Formula; Symmetry; Functional; Result
orthorhombic LaAuSi₂; Cmcm; r²SCAN; "volume of the unit cell (Z = 4) 330.7 Å³; volume per atom 20.67 Å³"
tetragonal CaAl₂Te₄; P4/nbm; PET-OMat-S (machine-learned potential); "cell volume 452.2 Å³; number of formula units Z 2"
CrIrO5; C2; r²SCAN; "cell volume V 283.9 Å³; number of atoms in the cell 28"
thortveitite (Sc₂Si₂O₇); -; PET-MAD-S 1.6 (machine-learned potential); "unit-cell volume (22 atoms) 253.4 Å³; volume per atom 11.52 Å³"
rhombohedral TlYS₂; R-3m; r2SCAN+rVV10; "cell volume V (hexagonal axes, 12 atoms) 309.1 Å³; volume per atom 25.76 Å³"
rhombohedral Cr₂S₃; R-3c; r²SCAN; "cell volume V (hexagonal axes) 513.3 Å³; number of formula units Z 6"
trigonal B₂PSb; P3m1; SevenNet-l3i5 (machine-learned potential); cell volume (4 atoms) 58.19 Å³
Co4In3Sn3; P2/c; PET-OMat-S (machine-learned potential); unit-cell volume (Z = 2) 358.2 Å³